- zirconium tungsten carbide Zr3WC4 in Cmmm, #65, dilute-limit Cu incorporation: r2SCAN meta-GGA dissolution energy of copper 1.70 eV, E_sol(Cu) at the solubility limit 1.70 eV, V(cell with one Cu solute) − V(pristine cell) 9.8 Å³, heat of solution at saturation minus that from the element 0.00 eV